compound & space group & theory & largest Pockels coefficient [pm/V] & largest n3r [pm/V] & largest n3r over the permittivity along the field [pm/V] \\
\hline
Ru2As3P & Pm & r2SCAN & 1.22 & 99.1 & 3.46 \\